DFT results

| compound | space group | functional | result |
|---|---|---|---|
| Eu1 F6 Ga1 | Fm3̄m | r²SCAN | electron DOS effective mass 6.4 m_0; effective density of states at the conduction band edge at 300 K 4e+20 cm^-3; energy separation to the opposite-spin conduction band minimum 3.75 eV; effective mass of holes 17 m_0; valence band DOS mass 15 m_0; NV (300 K) 1.4e+21 cm^-3 |
| I1 Mg1 Na1 Ni1 O6 | P312 | r²SCAN | electron DOS effective mass 0.57 m_0; effective density of states at the conduction band edge at 300 K 1.1e+19 cm^-3; energy separation to the next conduction band of the same spin 0.87 eV; effective mass of holes 16 m_0; valence band DOS mass 15 m_0; NV (300 K) 1.5e+21 cm^-3 |
| KLiInF5 | C2/c | r²SCAN | electron DOS effective mass 0.69 m_0; effective density of states at the conduction band edge at 300 K 1.5e+19 cm^-3; ΔE to next CB 2.21 eV; effective mass of holes 11 m_0; valence band DOS mass 23 m_0; NV (300 K) 2.8e+21 cm^-3 |
| B2 Ba3 S6 | C2/c | r2SCAN+rVV10 | electron DOS effective mass 1.0 m_0; effective density of states at the conduction band edge at 300 K 2.5e+19 cm^-3; ΔE to next CB 0.22 eV; effective mass of holes 1.8 m_0; valence band DOS mass 4.1 m_0; NV (300 K) 2.1e+20 cm^-3 |
| Ac1 Bi1 S4 Tl2 | P2/m | r2SCAN+rVV10 | electron DOS effective mass 0.30 m_0; effective density of states at the conduction band edge at 300 K 4.2e+18 cm^-3; ΔE to next CB 0.47 eV; effective mass of holes 0.49 m_0; valence band DOS mass 0.48 m_0; NV (300 K) 8.3e+18 cm^-3 |
| HfZrO4 | I41md | r²SCAN | electron DOS effective mass 3.2 m_0; effective density of states at the conduction band edge at 300 K 1.4e+20 cm^-3; ΔE to next CB 0.00 eV; effective mass of holes 2.0 m_0; valence band DOS mass 2.0 m_0; NV (300 K) 7.1e+19 cm^-3 |
| Ag1 Mg2 Np1 O6 | R3 | r²SCAN | electron DOS effective mass 27 m_0; effective density of states at the conduction band edge at 300 K 3.5e+21 cm^-3; ΔE to next CB 0.68 eV; effective mass of holes 9.4 m_0; valence band DOS mass 22 m_0; NV (300 K) 2.5e+21 cm^-3 |
| Dy1 N6 Tm5 | C2/m | r²SCAN | electron DOS effective mass 0.58 m_0; effective density of states at the conduction band edge at 300 K 1.1e+19 cm^-3; ΔE to next CB 1.62 eV; effective mass of holes 0.47 m_0; valence band DOS mass 1.1 m_0; NV (300 K) 3.1e+19 cm^-3 |
| Co1 O12 P4 | P2₁ | r2SCAN+U | electron DOS effective mass 15 m_0; effective density of states at the conduction band edge at 300 K 1.4e+21 cm^-3; energy separation to the next conduction band of the same spin 0.00 eV; effective mass of holes 8.1 m_0; valence band DOS mass 7.0 m_0; NV (300 K) 4.6e+20 cm^-3 |
| Br2 Cl1 Nb1 O1 | C2 | r2SCAN+rVV10 | electron DOS effective mass 7.1 m_0; effective density of states at the conduction band edge at 300 K 4.8e+20 cm^-3; ΔE to next CB 0.10 eV; effective mass of holes 2.3 m_0; valence band DOS mass 3.2 m_0; NV (300 K) 1.4e+20 cm^-3 |
| As2 Cu1 La1 Zn1 | P3m1 | r²SCAN | electron DOS effective mass 1.0 m_0; effective density of states at the conduction band edge at 300 K 2.6e+19 cm^-3; ΔE to next CB 1.31 eV; effective mass of holes 0.32 m_0; valence band DOS mass 0.67 m_0; NV (300 K) 1.4e+19 cm^-3 |
| La2 Li1 O6 V1 | P1̄ | r²SCAN | electron DOS effective mass 15 m_0; effective density of states at the conduction band edge at 300 K 1.4e+21 cm^-3; ΔE to next CB 0.01 eV; effective mass of holes 3.0 m_0; valence band DOS mass 5.8 m_0; NV (300 K) 3.5e+20 cm^-3 |
| Mn1 O6 Sn1 Ti1 | P4₂nm | r2SCAN+U | electron DOS effective mass 1.2 m_0; effective density of states at the conduction band edge at 300 K 3.4e+19 cm^-3; energy separation to the next conduction band of the same spin 0.13 eV; effective mass of holes 1.7 m_0; valence band DOS mass 1.7 m_0; NV (300 K) 5.4e+19 cm^-3 |
| Ag1 Br6 Li1 Pd1 | P3̄1c | r2SCAN+rVV10 | electron DOS effective mass 4.4 m_0; effective density of states at the conduction band edge at 300 K 2.3e+20 cm^-3; ΔE to next CB 0.00 eV; effective mass of holes 1.1 m_0; valence band DOS mass 2.4 m_0; NV (300 K) 9.4e+19 cm^-3 |
| Ag3 F7 Fe1 | Cm | r2SCAN+U | electron DOS effective mass 3.3 m_0; effective density of states at the conduction band edge at 300 K 1.5e+20 cm^-3; energy separation to the next conduction band of the same spin 2.39 eV; energy separation to the opposite-spin conduction band minimum 1.95 eV; effective mass of holes 8.2 m_0; valence band DOS mass 6.6 m_0 |
| Ac3 Np1 Rb3 Se8 | R3̄m | r2SCAN+rVV10 | electron DOS effective mass 6.8 m_0; effective density of states at the conduction band edge at 300 K 4.5e+20 cm^-3; energy separation to the next conduction band of the same spin 0.00 eV; effective mass of holes 3.5 m_0; valence band DOS mass 3.1 m_0; NV (300 K) 1.4e+20 cm^-3 |